With r²SCAN+U, we obtain for Cr₃O₁₃P₃ (#11) a spin polarisation of current of 100 %.